formula  symmetry  method  result
ThRhSiH  #129  r2SCAN meta-GGA  principal EFG component V$_{zz}$ at the Si site 0.69 ×10²¹ V/m²; (V$_{xx}$ − V$_{yy}$)/V$_{zz}$ at the Si site 0.00; principal EFG component V$_{zz}$ at the H site -0.09 ×10²¹ V/m²; (V$_{xx}$ − V$_{yy}$)/V$_{zz}$ at the H site 0.00; modulus of the hydrogen nuclear quadrupole coupling e²Qq/h 0.0063 MHz; highest-frequency H NQR line 0.0047 MHz
Ag$_{2}$MgP$_{2}$S$_{6}$  #15  r²SCAN+rVV10  principal EFG component V$_{zz}$ at the P site -0.59 ×10²¹ V/m²; (V$_{xx}$ − V$_{yy}$)/V$_{zz}$ at the P site 0.51
barium silver antimonide (Ba$_{2}$Ag$_{12}$Sb$_{7}$)  #147  r2SCAN meta-GGA  principal EFG component V$_{zz}$ at the Ba site -2.71 ×10²¹ V/m²; (V$_{xx}$ − V$_{yy}$)/V$_{zz}$ at the Ba site 0.00; modulus of the barium nuclear quadrupole coupling e²Qq/h 15.5 MHz; highest-frequency Ba NQR line 7.74 MHz
lithium thallium protactinium sulfide (LiTl$_{2}$PaS$_{4}$)  #10  r²SCAN+rVV10  principal EFG component V$_{zz}$ at the Li site -0.022 ×10²¹ V/m²; (V$_{xx}$ − V$_{yy}$)/V$_{zz}$ at the Li site 0.86; modulus of the lithium nuclear quadrupole coupling e²Qq/h 0.021 MHz; highest-frequency Li NQR line 0.012 MHz; principal EFG component V$_{zz}$ at the Pa site 24.6 ×10²¹ V/m²; (V$_{xx}$ − V$_{yy}$)/V$_{zz}$ at the Pa site 0.70
Cs$_{8}$Au$_{5}$At  #82  r2SCAN meta-GGA  principal EFG component V$_{zz}$ at the At site 3.16 ×10²¹ V/m²; (V$_{xx}$ − V$_{yy}$)/V$_{zz}$ at the At site 0.00
ZnGa$_{3}$Sn intermetallic  #11  r2SCAN meta-GGA  principal EFG component V$_{zz}$ at the Zn site 3.90 ×10²¹ V/m²; (V$_{xx}$ − V$_{yy}$)/V$_{zz}$ at the Zn site 0.57; modulus of the zinc nuclear quadrupole coupling e²Qq/h 11.5 MHz; highest-frequency Zn NQR line 3.27 MHz; principal EFG component V$_{zz}$ at the Sn site -7.62 ×10²¹ V/m²; (V$_{xx}$ − V$_{yy}$)/V$_{zz}$ at the Sn site 0.59
NbBe$_{12}$ intermetallic  #139  r2SCAN meta-GGA  principal EFG component V$_{zz}$ at the Nb site -1.65 ×10²¹ V/m²; (V$_{xx}$ − V$_{yy}$)/V$_{zz}$ at the Nb site 0.00; modulus of the niobium nuclear quadrupole coupling e²Qq/h 12.7 MHz; highest-frequency Nb NQR line 2.12 MHz
NbCo4Ru  F-43m  r2SCAN meta-GGA  principal EFG component V$_{zz}$ at the Nb site 0.00 ×10²¹ V/m²; principal EFG component V$_{zz}$ at the Co site -4.29 ×10²¹ V/m²; (V$_{xx}$ − V$_{yy}$)/V$_{zz}$ at the Co site 0.00; modulus of the cobalt nuclear quadrupole coupling e²Qq/h 43.6 MHz; highest-frequency Co NQR line 9.35 MHz; principal EFG component V$_{zz}$ at the Ru site 0.00 ×10²¹ V/m²
yttrium bismuth arsenide (Y$_{3}$Bi$_{2}$As)  #139  r²SCAN+rVV10  principal EFG component V$_{zz}$ at the Bi site 3.67 ×10²¹ V/m²; (V$_{xx}$ − V$_{yy}$)/V$_{zz}$ at the Bi site 0.00; modulus of the bismuth nuclear quadrupole coupling e²Qq/h 37.5 MHz; highest-frequency Bi NQR line 6.24 MHz; principal EFG component V$_{zz}$ at the As site -4.88 ×10²¹ V/m²; (V$_{xx}$ − V$_{yy}$)/V$_{zz}$ at the As site 0.00
RbNaAs$_{2}$O$_{6}$  #15  r2SCAN meta-GGA  principal EFG component V$_{zz}$ at the Rb site 0.20 ×10²¹ V/m²; (V$_{xx}$ − V$_{yy}$)/V$_{zz}$ at the Rb site 0.52; modulus of the rubidium nuclear quadrupole coupling e²Qq/h 0.655 MHz; highest-frequency Rb NQR line 0.342 MHz; principal EFG component V$_{zz}$ at the Na site -2.47 ×10²¹ V/m²; (V$_{xx}$ − V$_{yy}$)/V$_{zz}$ at the Na site 0.22
cesium actinium oxide (Cs$_{3}$AcO$_{3}$)  #74  r²SCAN+rVV10  principal EFG component V$_{zz}$ at the Ac site 69.0 ×10²¹ V/m²; (V$_{xx}$ − V$_{yy}$)/V$_{zz}$ at the Ac site 0.79
neodymium cobalt aluminum sulfide (Nd$_{3}$CoAlS$_{7}$)  #173  r2SCAN meta-GGA  principal EFG component V$_{zz}$ at the Co site -9.71 ×10²¹ V/m²; (V$_{xx}$ − V$_{yy}$)/V$_{zz}$ at the Co site 0.36; modulus of the cobalt nuclear quadrupole coupling e²Qq/h 98.6 MHz; highest-frequency Co NQR line 20.8 MHz; principal EFG component V$_{zz}$ at the Al site -0.21 ×10²¹ V/m²; (V$_{xx}$ − V$_{yy}$)/V$_{zz}$ at the Al site 0.12
rubidium lithium uranium sulfide (RbLiUS$_{3}$)  #63  r²SCAN+rVV10  principal EFG component V$_{zz}$ at the Rb site 2.13 ×10²¹ V/m²; (V$_{xx}$ − V$_{yy}$)/V$_{zz}$ at the Rb site 0.01; modulus of the rubidium nuclear quadrupole coupling e²Qq/h 6.88 MHz; highest-frequency Rb NQR line 3.44 MHz; principal EFG component V$_{zz}$ at the Li site 0.055 ×10²¹ V/m²; (V$_{xx}$ − V$_{yy}$)/V$_{zz}$ at the Li site 0.85
Rb2RaTa2O7  I4/mmm  r2SCAN meta-GGA  principal EFG component V$_{zz}$ at the Ta site -14.1 ×10²¹ V/m²; (V$_{xx}$ − V$_{yy}$)/V$_{zz}$ at the Ta site 0.00; modulus of the tantalum nuclear quadrupole coupling e²Qq/h 1084 MHz; highest-frequency Ta NQR line 232 MHz
Mg3Au4Al  P4/mmm  r2SCAN meta-GGA  principal EFG component V$_{zz}$ at the Al site 0.46 ×10²¹ V/m²; (V$_{xx}$ − V$_{yy}$)/V$_{zz}$ at the Al site 0.00; modulus of the aluminum nuclear quadrupole coupling e²Qq/h 1.64 MHz; highest-frequency Al NQR line 0.491 MHz
strontium silver nitride (Sr4AgN)  P2_1/c  r2SCAN meta-GGA  principal EFG component V$_{zz}$ at the Ag site -5.63 ×10²¹ V/m²; (V$_{xx}$ − V$_{yy}$)/V$_{zz}$ at the Ag site 0.69; principal EFG component V$_{zz}$ at the N site -0.71 ×10²¹ V/m²; (V$_{xx}$ − V$_{yy}$)/V$_{zz}$ at the N site 0.96; modulus of the nitrogen nuclear quadrupole coupling e²Qq/h 0.349 MHz; highest-frequency N NQR line 0.345 MHz